{"formula": "α-Ti", "sg": "P6₃/mmc", "xc": "DFT (PBE)", "unit cell volume [Å³]": 34.61, "number of atoms in the cell": 2, "volume per atom [Å³]": 17.31}
{"formula": "Ca2HfSnO6", "sg": "I4/m", "xc": "MACE-MPA-0 (machine-learned potential)", "unit cell volume (Z = 2) [Å³]": 262.0}
{"formula": "diamond (C)", "xc": "DFT (PBEsol)", "unit cell volume [Å³]": 44.99, "number of atoms in the cell": 8, "volume per atom [Å³]": 5.624}
{"formula": "Sr2Mn2O5", "sg": "Pbam", "xc": "r2SCAN meta-GGA", "unit cell volume [Å³]": 224.5, "number of formula units Z": 2}
{"formula": "Nb5In", "sg": "P4/mmm", "xc": "r2SCAN meta-GGA", "unit cell volume (Z = 1) [Å³]": 111.6, "volume per atom [Å³]": 18.60}
{"formula": "Y₂SbTe", "sg": "C2/m", "xc": "r²SCAN+D3(BJ)-ATM", "unit cell volume (Z = 2) [Å³]": 234.4}
{"formula": "rubidium tin telluride Rb₂SnTe₄", "sg": "C2/m", "xc": "r²SCAN+rVV10", "unit cell volume [Å³]": 1190, "number of formula units Z": 4}
{"formula": "iron cobalt indium nitride FeCo₂InN", "sg": "P4/mmm", "xc": "r2SCAN meta-GGA", "unit cell volume [Å³]": 57.10, "number of formula units Z": 1}